PBEsol gives AlPt₅Zn₂ (Pbam, orthorhombic) a volume of the conventional unit cell of 229.0 Å³ and a number of formula units Z of 2.
r2SCAN predicts that NaNiAs (P4/nmm) has a volume of the unit cell (6 atoms) of 106.8 Å³ and a volume per atom of 17.80 Å³.
r2SCAN predicts that rammelsbergite (NiAs2) (Pnnm) has a unit cell volume (Z = 2) of 97.56 Å³.
PBE predicts that La₂O₄Sn (I4/mmm, tetragonal) has a unit cell volume (14 atoms) of 241.5 Å³ and a volume per atom of 17.25 Å³.
r2SCAN gives LaCuAsP (I4/mmm) a unit cell volume (16 atoms) of 317.1 Å³ and a volume per atom of 19.82 Å³.
PET-MAD-S 1.6 (machine-learned potential) predicts that AuZn₅ (Cmmm, orthorhombic) has a conventional cell volume (Z = 2) of 176.3 Å³.
PBE gives HfN₃NbZr (P3̄m1, trigonal) a volume of the conventional unit cell of 137.9 Å³, a number of atoms in the cell of 12 and a volume per atom of 11.49 Å³.
r2SCAN gives La2Pt2Zn (P4/mbm) a volume of the conventional unit cell of 238.2 Å³, a number of atoms in the cell of 10 and a volume per atom of 23.82 Å³.
r2SCAN+rVV10 gives CaSnSe2 (I41/amd) a unit cell volume (Z = 4) of 424.8 Å³.
LDA gives LiBi (R-3m) a cell volume (hexagonal axes) of 135.6 Å³ and a number of atoms in the cell of 6.
r2SCAN predicts that Cu₂In₂Pd₃ (R3̄m, rhombohedral) has a unit cell volume (hexagonal axes, 21 atoms) of 331.7 Å³.
SevenNet-0 (machine-learned potential) gives B₃GaP₄ (P3m1, trigonal) a unit cell volume (Z = 1) of 108.0 Å³ and a volume per atom of 13.50 Å³.